Simulation summary

Task: estimate the DFT-r2SCAN result for monoclinic Ca2CuIn3 intermetallic (space group Cm, monoclinic).
Answer: E_above_hull 39 meV/atom, cohesive energy of the solid 3.00 eV atom⁻¹, D(E_F) 0.42 per eV per atom, γ_band 5.88 mJ/(mol K²) and D_calc 5.47 g/cc